crystal	symmetry	functional	result
MgPtCuAu	Pmmm, no. 47	DFT (r2SCAN)	states at the Fermi level per eV per atom of its element (Pt 5d) 0.11; states at the Fermi level per eV per atom of its element (Cu 3d) 0.077; states at the Fermi level per eV per atom of its element (Au 5d) 0.038
FeAl (iron monoaluminide)	P21/m, no. 11	DFT (r2SCAN)	states at the Fermi level per eV per atom of its element (Fe 3d) 0.79; states at the Fermi level per eV per atom of its element (Al 3p) 0.19